Simulation summary

## ZnSe, Ta migration by the interstitial mechanism, zinc-blende, charge +2, unpaired electrons: 3
RPA+ on r²SCAN's orbitals results
remark: If the spin changes on the way, to 1 unpaired electrons, the barrier in r2SCAN could be as low as 1.30 eV; this method missed its lab check
migration energy barrier for 3D percolation: 1.81 eV